First-principles data

Q: What does CHGNet 0.3.0 (machine-learned potential) give for F2 Ge1 Ni2 O4 (space group Pnma)?
A: The unit cell volume is 399.3 Å³ and the number of atoms in the cell is 36.